DFT results

Task: estimate the r2SCAN meta-GGA result for Sr2Au4ZnAgAl4 in C2/m.
Answer: mean distance from Ag to its 12 nearest neighbours 2.894 Å and mean distance from Zn to its 12 nearest neighbours 2.885 Å